formula  space group  functional  remark  result
SrAg3GaSe4  Pnma  r2SCAN  -  conventional cell volume 917.3 Å³; number of atoms in the cell 36
trigonal Se  P3121  optB88-vdW  doubtful: it relaxed to a cell whose proportions differ from the given one's by over 8%  unit cell volume (3 atoms) 78.66 Å³; volume per atom 26.22 Å³